Calculated properties

Task: estimate the GFN1-xTB (tight binding) result for rock-salt InP (+1% biaxial strain in the (110) plane, other dimensions held).
Answer: lowest optical-branch frequency at the BZ center (negative for an imaginary mode) 217.6 cm-1

Q: What does HSE06 hybrid DFT give for ordered Ba0.5Sr0.5Cd2InGa in Amm2?
A: The lowest optical-branch frequency at the BZ center (negative for an imaginary mode) is 43.70 cm-1.

Task: estimate the PET-OMat-S (machine-learned potential) result for AuCoBa2N in P4/mmm (at 3 GPa).
Answer: lowest optical-branch frequency at the BZ center (negative for an imaginary mode) 40.49 cm-1

Task: estimate the BEEF-vdW result for Ni2PtSi3 in P4/mmm.
Answer: lowest optical-branch frequency at the BZ center (negative for an imaginary mode) 31.09 cm-1